First-principles data

Pb₄Nb₂O₉ in P6₃/m, hexagonal; GGA-PBEsol; unit cell volume 477.3 Å³; number of formula units Z 2